YCo2AsN (space group Cmcm), (112) surface, ending in CoAs over YCo
functional: DFT-r2SCAN
specific surface energy: 1.1 J/m2

(10-10) hexagonal Ti3N surface (space group P6_322)
functional: DFT-r2SCAN
specific surface energy: 2.4 J/m2

(001) tetragonal CdRh2Si surface (space group P4/mmm)
functional: DFT-r2SCAN
specific surface energy: 1.4 J/m2

Ba2P2TeO9 (space group P-1), (011) surface, ending in O over O and Te
functional: DFT-r2SCAN
specific surface energy: 0.4 J/m2

B2 IrAl (space group Pm-3m), (110) surface
functional: DFT-r2SCAN
specific surface energy: 2.0 J/m2

(10-10) hexagonal Hg3Li surface (space group P6_3/mmc)
functional: DFT-PBEsol
specific surface energy: 0.4 J/m2

tetragonal WO3 (space group P4/ncc), (001) surface, ending in half a plane of O over W, 4 O, W and 2 O
functional: DFT-r2SCAN
specific surface energy: 0.4 J/m2

(11-20) rhombohedral AgF2H surface (space group R-3m), 9.2 Å film
functional: revTPSS
remark: doubtful: it includes the strain energy of another functional's geometry
specific surface energy: 0.1 J/m2

(001) monoclinic TaTiSc4C5 surface (space group C2)
functional: DFT-r2SCAN
specific surface energy: 1.9 J/m2

(0001) hexagonal Ca5Sb3 surface (space group P6_3/mcm)
functional: r²SCAN+rVV10
specific surface energy: 0.6 J/m2

(102) tetragonal HgTmO surface (space group P4/nmm)
functional: DFT-r2SCAN
specific surface energy: 0.9 J/m2

(10-12) hexagonal WCr2Ba3O9 surface (space group P6_3/mmc), terminated by Ba (out of BaO2), with a half layer of Ba, 2 O (out of BaO2), Cr, 2 O, O, Ba, Cr2W2O8, Ba, O, 2 O, Cr and BaO2 beneath
functional: r²SCAN+U
specific surface energy: 1.3 J/m2